Task: estimate the r²SCAN+rVV10 result for the (11-20) surface of BaNiGe2 (R-3m) (6.1 Å film).
Answer: work function φ 3.06 eV

Q: What does r2SCAN give for C3Mo2V2 (31-1) (C2/m)?
A: The work function φ is 4.21 eV.